{"compound": "BiMg₂CaP", "space_group": "P3m1, trigonal", "system": "temperature: 300, grain: 50", "method": "Boltzmann equation in PET-MAD, on a structure that the potential relaxed and DFT didn't", "coherence fraction κ_C/κ_L at 300 K (MLIP, BTE) [%]": 2.73, "4-phonon scattering normalised by total scattering for heat-transporting modes at 300 K (phonon Boltzmann equation, MLFF) [%]": 8.3, "MFP below which phonons contribute 50% of κ_lat at 300 K (ML potential, BTE) [nm]": 42.2, "lattice thermal conductivity κ_a at 300 K (Boltzmann transport, ML potential) [W/m·K]": 2.85, "MLIP-based phonon thermal conductivity in the b direction at 300 K from Boltzmann transport theory [W/m·K]": 2.85, "lattice thermal conductivity along the c axis at 300 K (BTE, MLIP) [W/m·K]": 2.52}
{"compound": "Cu₂GeO₃", "space_group": "Cm, monoclinic", "system": "temperature: 300", "method": "Boltzmann equation in PET-MAD, on a structure that the potential relaxed and DFT didn't", "coherence fraction κ_C/κ_L at 300 K (MLIP, BTE) [%]": 4.67, "4-phonon scattering normalised by total scattering for heat-transporting modes at 300 K (phonon Boltzmann equation, MLFF) [%]": 16.0, "MFP below which phonons contribute 50% of κ_lat at 300 K (ML potential, BTE) [nm]": 27.7, "lattice thermal conductivity κ_a at 300 K (Boltzmann transport, ML potential) [W/m·K]": 5.19, "MLIP-based phonon thermal conductivity in the b direction at 300 K from Boltzmann transport theory [W/m·K]": 4.87, "lattice thermal conductivity along the c axis at 300 K (BTE, MLIP) [W/m·K]": 8.05}
{"compound": "Nb₃LaO₆", "space_group": "P6₃22, hexagonal", "system": "temperature: 300", "method": "Boltzmann equation in PET-MAD, on a structure that the potential relaxed and DFT didn't", "coherence fraction κ_C/κ_L at 300 K (MLIP, BTE) [%]": 1.00, "4-phonon scattering normalised by total scattering for heat-transporting modes at 300 K (phonon Boltzmann equation, MLFF) [%]": 3.0, "MFP below which phonons contribute 50% of κ_lat at 300 K (ML potential, BTE) [nm]": 27.1, "lattice thermal conductivity κ_a at 300 K (Boltzmann transport, ML potential) [W/m·K]": 18.67, "MLIP-based phonon thermal conductivity in the b direction at 300 K from Boltzmann transport theory [W/m·K]": 18.67, "lattice thermal conductivity along the c axis at 300 K (BTE, MLIP) [W/m·K]": 6.30}
{"compound": "Tl₃AsTe₃", "space_group": "P2₁3, cubic", "system": "temperature: 300", "method": "Boltzmann equation in PET-MAD, on a structure that the potential relaxed and DFT didn't", "coherence fraction κ_C/κ_L at 300 K (MLIP, BTE) [%]": 53.35, "4-phonon scattering normalised by total scattering for heat-transporting modes at 300 K (phonon Boltzmann equation, MLFF) [%]": 14.2, "MFP below which phonons contribute 50% of κ_lat at 300 K (ML potential, BTE) [nm]": 4.7, "lattice thermal conductivity κ_a at 300 K (Boltzmann transport, ML potential) [W/m·K]": 0.21, "MLIP-based phonon thermal conductivity in the b direction at 300 K from Boltzmann transport theory [W/m·K]": 0.21, "lattice thermal conductivity along the c axis at 300 K (BTE, MLIP) [W/m·K]": 0.21}